When monoclinic Sc₂SrO₂ [C2/m] is calculated with r2SCAN, the unit cell volume is 854.4 Å³ and the number of formula units Z is 8.
We ran PBEsol on orthorhombic Na₆Fr₂Te₃Se [Fmm2] and found that its unit cell volume (48 atoms) is 1787 Å³.
When rhombohedral RhNaSe₂ [R3m] is calculated with Hartree-Fock, the unit cell volume (hexagonal axes, 12 atoms) is 261.8 Å³ and the volume per atom is 21.82 Å³.
When monoclinic ZrSc₃N₃ [C2/m] is calculated with r2SCAN, the unit cell volume (Z = 4) is 376.6 Å³.
We ran r2SCAN on triclinic Zn₃Pb₈F₂₂ [P1] and found that its unit cell volume is 967.6 Å³ and its number of atoms in the cell is 66.
We ran PBEsol on tetragonal Al₄AgTi₅ [P4/mmm] and found that its unit cell volume is 158.5 Å³ and its number of formula units Z is 1.
When L12 Zn₃Nb [Pm3̄m] is calculated with r²SCAN+rVV10, the unit cell volume is 58.79 Å³, the number of formula units Z is 1 and the volume per atom is 14.70 Å³.
We ran r2SCAN on orthorhombic VAg₂BaS₄ [I222] and found that its unit cell volume is 377.8 Å³, its number of atoms in the cell is 16 and its volume per atom is 23.61 Å³.
We ran PBEsol on La2Y2O4TeSe [Amm2] and found that its unit cell volume is 387.6 Å³ and its number of formula units Z is 2.
We ran r²SCAN+rVV10 on tetragonal SnMgAg₂Te₄ [I4̄] and found that its unit cell volume is 528.5 Å³, its number of atoms in the cell is 16 and its volume per atom is 33.03 Å³.
When cubic CuNi₆Co [Fm3̄m] is calculated with r2SCAN, the unit cell volume (32 atoms) is 340.5 Å³.
When monoclinic Ba₂CN₂BrCl [Cm] is calculated with WC, the unit cell volume (14 atoms) is 352.6 Å³.